Simulation summary

According to DFT-r2SCAN, CaF6HgK2 (P21/c) has a nearest neighbours (Ca–F) of 2.24 Å, a nearest neighbours (Hg–F) of 2.30 Å and a nearest neighbours (K–F) of 2.64 Å.
At the DFT-r2SCAN level, BaO4S (P21/c) shows a nearest neighbours (S–O) of 1.48 Å and a nearest neighbours (Ba–O) of 2.72 Å.
At the DFT-r2SCAN level, Pd8SiZn2 (Immm) shows a nearest neighbours (Pd–Si) of 2.34 Å, a nearest neighbours (Pd–Zn) of 2.65 Å and a nearest neighbours (Pd–Pd) of 2.70 Å.
According to DFT-r2SCAN, Au3Ga2Zn2 (C2/m) has a nearest neighbours (Au–Ga) of 2.56 Å and a nearest neighbours (Au–Zn) of 2.64 Å.